r2SCAN gives RbPt2S3 (R-3m, rhombohedral) a Vzz(Rb) of -4.87 ×10²¹ V/m², a η of the EFG at Rb of 0.00, a magnitude of the Rb quadrupole coupling constant of 15.7 MHz, a highest zero-field quadrupole resonance frequency of the Rb nuclei of 7.86 MHz, a Vzz(S) of -6.40 ×10²¹ V/m² and a η of the EFG at S of 0.37.
r2SCAN gives BaMg2Ag2In2 (R-3m, rhombohedral) a Vzz(Ba) of -0.46 ×10²¹ V/m², a η of the EFG at Ba of 0.00, a magnitude of the Ba quadrupole coupling constant of 2.62 MHz, a highest zero-field quadrupole resonance frequency of the Ba nuclei of 1.31 MHz, a Vzz(Mg) of 0.46 ×10²¹ V/m² and a η of the EFG at Mg of 0.00.
r2SCAN predicts that BiMgRuO6 (P-31c, trigonal) has a Vzz(Bi) of 17.6 ×10²¹ V/m², a η of the EFG at Bi of 0.10, a magnitude of the Bi quadrupole coupling constant of 180 MHz, a highest zero-field quadrupole resonance frequency of the Bi nuclei of 30.0 MHz, a Vzz(Mg) of 0.39 ×10²¹ V/m² and a η of the EFG at Mg of 0.42.
r2SCAN predicts that LaRhCuSi2 (I-4m2, tetragonal) has a Vzz(Cu) of 1.34 ×10²¹ V/m², a η of the EFG at Cu of 0.00, a magnitude of the Cu quadrupole coupling constant of 7.13 MHz, a highest zero-field quadrupole resonance frequency of the Cu nuclei of 3.56 MHz, a Vzz(Si) of 2.42 ×10²¹ V/m² and a η of the EFG at Si of 0.75.
r2SCAN+rVV10 predicts that LaBi2Cu2O4Se2 (I4/mmm) has a Vzz(La) of -13.8 ×10²¹ V/m², a η of the EFG at La of 0.00, a magnitude of the La quadrupole coupling constant of 68.9 MHz, a highest zero-field quadrupole resonance frequency of the La nuclei of 14.8 MHz, a Vzz(Bi) of -19.9 ×10²¹ V/m² and a η of the EFG at Bi of 0.00.
r2SCAN gives Sr2Pd6Ge3 (P-62m, hexagonal) a Vzz(Sr) of 2.36 ×10²¹ V/m², a η of the EFG at Sr of 0.00, a magnitude of the Sr quadrupole coupling constant of 17.4 MHz, a highest zero-field quadrupole resonance frequency of the Sr nuclei of 2.90 MHz, a Vzz(Ge) of -4.71 ×10²¹ V/m² and a η of the EFG at Ge of 0.99.
r2SCAN predicts that Sc3IrIn3Sn2 (P-62m, hexagonal) has a Vzz(Sc) of -1.85 ×10²¹ V/m², a η of the EFG at Sc of 0.19, a magnitude of the Sc quadrupole coupling constant of 9.83 MHz, a highest zero-field quadrupole resonance frequency of the Sc nuclei of 2.10 MHz, a Vzz(In) of -15.2 ×10²¹ V/m² and a η of the EFG at In of 0.19.
r2SCAN+U gives K2NaFeF6 (Fm-3m) a Vzz(K) of 0.00 ×10²¹ V/m², a Vzz(Na) of 0.00 ×10²¹ V/m², a Vzz(Fe) of 0.00 ×10²¹ V/m², a Vzz(F) of 5.57 ×10²¹ V/m² and a η of the EFG at F of 0.00.
r2SCAN gives Ca3Pd3Zn (Cmcm, orthorhombic) a Vzz(Zn) of 8.39 ×10²¹ V/m², a η of the EFG at Zn of 0.56, a magnitude of the Zn quadrupole coupling constant of 24.8 MHz and a highest zero-field quadrupole resonance frequency of the Zn nuclei of 7.04 MHz.
r2SCAN predicts that MnNi5 (Cmmm, orthorhombic) has a Vzz(Mn) of 0.43 ×10²¹ V/m², a η of the EFG at Mn of 0.10, a magnitude of the Mn quadrupole coupling constant of 3.40 MHz and a highest zero-field quadrupole resonance frequency of the Mn nuclei of 1.02 MHz.
r2SCAN predicts that VW (Imma, orthorhombic) has a Vzz(V) of -1.00 ×10²¹ V/m², a η of the EFG at V of 0.50, a magnitude of the V quadrupole coupling constant of 1.26 MHz, a highest zero-field quadrupole resonance frequency of the V nuclei of 0.263 MHz, a Vzz(W) of 5.04 ×10²¹ V/m² and a η of the EFG at W of 0.73.
r2SCAN gives La2RuIrP2O2 (P-4m2, tetragonal) a Vzz(P) of -3.43 ×10²¹ V/m² and a η of the EFG at P of 0.72.
r2SCAN gives Ca2Mg3Au9 (C222, orthorhombic) a Vzz(Ca) of 1.12 ×10²¹ V/m², a η of the EFG at Ca of 0.03, a magnitude of the Ca quadrupole coupling constant of 1.10 MHz and a highest zero-field quadrupole resonance frequency of the Ca nuclei of 0.236 MHz.
r2SCAN gives TaPt3 (Pmmn, orthorhombic) a Vzz(Ta) of 10.6 ×10²¹ V/m², a η of the EFG at Ta of 0.17, a magnitude of the Ta quadrupole coupling constant of 812 MHz and a highest zero-field quadrupole resonance frequency of the Ta nuclei of 174 MHz.
r2SCAN gives Mg6NiPd5 (Cmmm, orthorhombic) a Vzz(Ni) of 0.34 ×10²¹ V/m², a η of the EFG at Ni of 0.31, a magnitude of the Ni quadrupole coupling constant of 1.32 MHz and a highest zero-field quadrupole resonance frequency of the Ni nuclei of 0.673 MHz.
r2SCAN gives LaNiCuSi2 (I-4m2, tetragonal) a Vzz(La) of 0.97 ×10²¹ V/m², a η of the EFG at La of 0.00, a magnitude of the La quadrupole coupling constant of 4.84 MHz, a highest zero-field quadrupole resonance frequency of the La nuclei of 1.04 MHz, a Vzz(Ni) of -0.27 ×10²¹ V/m² and a η of the EFG at Ni of 0.00.